Computed values

When orthorhombic CoFeTa₄O₁₂ (Cmmm) (T = 300 K) is calculated with r2SCAN+U, the κL along a in a single 100 nm grain is 4.7 W/(m·K), the lattice thermal conductivity along the b axis within a single 100 nm grain is 4.6 W/(m·K) and the intragrain lattice thermal conductivity along c for a grain size of 100 nm is 3.7 W/(m·K). We ran r²SCAN on rhombohedral Lu₂O₃ (R-3c) (T = 600 K) and found that its κL along a in a single 100 nm grain is 4.3 W/(m·K), its lattice thermal conductivity along the b axis within a single 100 nm grain is 4.3 W/(m·K) and its intragrain lattice thermal conductivity along c for a grain size of 100 nm is 3.9 W/(m·K). We ran r²SCAN on ZnScCrS4 (Imma) (at 600 K) and found that its κL along a in a single 100 nm grain is 3.0 W/(m·K), its lattice thermal conductivity along the b axis within a single 100 nm grain is 3.2 W/(m·K) and its intragrain lattice thermal conductivity along c for a grain size of 100 nm is 2.9 W/(m·K). We ran r2SCAN+rVV10 on Sr4SbNTe (Cmcm) (at 600 K) and found that its κL along a in a single 100 nm grain is 1.0 W/(m·K), its lattice thermal conductivity along the b axis within a single 100 nm grain is 0.50 W/(m·K) and its intragrain lattice thermal conductivity along c for a grain size of 100 nm is 1.1 W/(m·K). We ran r²SCAN on L-Mg₂NF (T = 600 K) and found that its κL along a in a single 100 nm grain is 5.2 W/(m·K), its lattice thermal conductivity along the b axis within a single 100 nm grain is 5.2 W/(m·K) and its intragrain lattice thermal conductivity along c for a grain size of 100 nm is 3.3 W/(m·K). When tetragonal Cu₂MgSiS₄ (I-42m) (T = 600 K) is calculated with r²SCAN, the κL along a in a single 100 nm grain is 1.9 W/(m·K), the lattice thermal conductivity along the b axis within a single 100 nm grain is 1.9 W/(m·K) and the intragrain lattice thermal conductivity along c for a grain size of 100 nm is 1.4 W/(m·K). We ran r²SCAN on tetragonal SmMnSbO (P4/nmm) (T = 300 K) and found that its κL along a in a single 100 nm grain is 5.2 W/(m·K), its lattice thermal conductivity along the b axis within a single 100 nm grain is 5.2 W/(m·K) and its intragrain lattice thermal conductivity along c for a grain size of 100 nm is 1.4 W/(m·K). When monoclinic Ba₂ZnSi₂O₇ (C2/c) (T = 600 K) is calculated with r²SCAN, the κL along a in a single 100 nm grain is 1.8 W/(m·K), the lattice thermal conductivity along the b axis within a single 100 nm grain is 1.2 W/(m·K) and the intragrain lattice thermal conductivity along c for a grain size of 100 nm is 1.8 W/(m·K). We ran r²SCAN on monoclinic KEuPdO₃ (C2/m) (T = 300 K) and found that its κL along a in a single 100 nm grain is 2.9 W/(m·K), its lattice thermal conductivity along the b axis within a single 100 nm grain is 3.3 W/(m·K) and its intragrain lattice thermal conductivity along c for a grain size of 100 nm is 1.0 W/(m·K). We ran r²SCAN on Ba4PdTi2O10 (Cmce) (at 600 K) and found that its κL along a in a single 100 nm grain is 1.4 W/(m·K), its lattice thermal conductivity along the b axis within a single 100 nm grain is 0.88 W/(m·K) and its intragrain lattice thermal conductivity along c for a grain size of 100 nm is 1.3 W/(m·K). We ran r²SCAN on PtSnSe (Pca21) (at 600 K) and found that its κL along a in a single 100 nm grain is 3.1 W/(m·K), its lattice thermal conductivity along the b axis within a single 100 nm grain is 2.6 W/(m·K) and its intragrain lattice thermal conductivity along c for a grain size of 100 nm is 3.4 W/(m·K). When rhombohedral CsIO₃ (R3m) (T = 300 K) is calculated with r²SCAN, the κL along a in a single 100 nm grain is 1.0 W/(m·K), the lattice thermal conductivity along the b axis within a single 100 nm grain is 1.0 W/(m·K) and the intragrain lattice thermal conductivity along c for a grain size of 100 nm is 0.85 W/(m·K). When HoGaO3 (Pnma) (at 300 K) is calculated with r²SCAN, the κL along a in a single 100 nm grain is 4.3 W/(m·K), the lattice thermal conductivity along the b axis within a single 100 nm grain is 4.7 W/(m·K) and the intragrain lattice thermal conductivity along c for a grain size of 100 nm is 4.4 W/(m·K). When AgAlSnTe4 (I-4) (at 600 K) is calculated with r2SCAN+rVV10, the κL along a in a single 100 nm grain is 0.71 W/(m·K), the lattice thermal conductivity along the b axis within a single 100 nm grain is 0.71 W/(m·K) and the intragrain lattice thermal conductivity along c for a grain size of 100 nm is 0.80 W/(m·K). We ran r²SCAN on γ-LiAlSiO₄ (T = 300 K) and found that its κL along a in a single 100 nm grain is 4.3 W/(m·K), its lattice thermal conductivity along the b axis within a single 100 nm grain is 6.2 W/(m·K) and its intragrain lattice thermal conductivity along c for a grain size of 100 nm is 4.5 W/(m·K). We ran r²SCAN on orthorhombic Ba₂Nb₂O₇ (Cmc2₁) (T = 600 K) and found that its κL along a in a single 100 nm grain is 2.5 W/(m·K), its lattice thermal conductivity along the b axis within a single 100 nm grain is 0.86 W/(m·K) and its intragrain lattice thermal conductivity along c for a grain size of 100 nm is 1.3 W/(m·K). We ran r²SCAN on monoclinic KAlP₄O₁₂ (C2/m) (T = 300 K) and found that its lattice thermal conductivity along the b axis within a single 100 nm grain is 1.1 W/(m·K). We ran r²SCAN on SmF3 (Pnma) (at 300 K) and found that its κL along a in a single 100 nm grain is 3.7 W/(m·K), its lattice thermal conductivity along the b axis within a single 100 nm grain is 3.6 W/(m·K) and its intragrain lattice thermal conductivity along c for a grain size of 100 nm is 3.0 W/(m·K). We ran r²SCAN on tetragonal ScRuSbO₆ (P4₂nm) (T = 600 K) and found that its κL along a in a single 100 nm grain is 6.7 W/(m·K), its lattice thermal conductivity along the b axis within a single 100 nm grain is 6.7 W/(m·K) and its intragrain lattice thermal conductivity along c for a grain size of 100 nm is 7.5 W/(m·K). We ran r2SCAN+rVV10 on monoclinic Cs₂UO₂Cl₄ (C2/m) (T = 300 K) and found that its κL along a in a single 100 nm grain is 0.45 W/(m·K). When rhombohedral SrCr₂SnO₆ (R3) (T = 300 K) is calculated with r2SCAN+U, the κL along a in a single 100 nm grain is 5.2 W/(m·K), the lattice thermal conductivity along the b axis within a single 100 nm grain is 5.2 W/(m·K) and the intragrain lattice thermal conductivity along c for a grain size of 100 nm is 5.0 W/(m·K). We ran r²SCAN on tetragonal Zn₂GeSiP₄ (I-4) (T = 600 K) and found that its κL along a in a single 100 nm grain is 5.1 W/(m·K), its lattice thermal conductivity along the b axis within a single 100 nm grain is 5.1 W/(m·K) and its intragrain lattice thermal conductivity along c for a grain size of 100 nm is 4.7 W/(m·K). We ran r2SCAN+U on hexagonal Zn₂Mn₃O₈ (P6₃mc) (T = 300 K) and found that its κL along a in a single 100 nm grain is 9.0 W/(m·K), its lattice thermal conductivity along the b axis within a single 100 nm grain is 9.0 W/(m·K) and its intragrain lattice thermal conductivity along c for a grain size of 100 nm is 4.5 W/(m·K). We ran r²SCAN on orthorhombic InSiP₃ (Pnma) (T = 300 K) and found that its κL along a in a single 100 nm grain is 2.6 W/(m·K), its lattice thermal conductivity along the b axis within a single 100 nm grain is 3.8 W/(m·K) and its intragrain lattice thermal conductivity along c for a grain size of 100 nm is 1.3 W/(m·K).